DFT results

[r2SCAN meta-GGA] trigonal AgSbTeO6 [P-31c]: Fröhlich coupling constant for electrons = 1.42, large electron polaron binding energy = 68.7 meV, Fröhlich polaron mass for electrons = 0.444 m0